Computed values

Task: estimate the r²SCAN result for Al₃In₂SnSr₅ (0001) (space group P6̄m2, hexagonal) (remark: on the Sr side of (0001), C next to Sr, H to In and Sr).
Answer: r2SCAN E_act for CH₄_ads dissociation 1.58 eV, CH₄ dissociation barrier starting from the gas-phase molecule at the r2SCAN level 1.437 eV, r2SCAN dissociative adsorption energy of CH₄ (adjacent fragments) 0.64 eV and DFT-r2SCAN transition-state energy for bond cleavage in CH₄ 1.44 eV